First-principles data

At the GGA-PBEsol level, NiCoFe (#38) (remark: another spin order may be lower) shows a total magnetic moment per formula unit of 4.69 μB. According to GGA-PBE, MoFeMnO6 (#24) has a total spin moment of 0.00 μB/formula unit. According to r²SCAN+rVV10, Ag2BaSiS4 (#121) has a total magnetic moment of 0.00 μB per formula unit. At the r²SCAN level, In2Nb3ScC2 (#156) shows a magnetic moment of 0.00 μB/formula unit.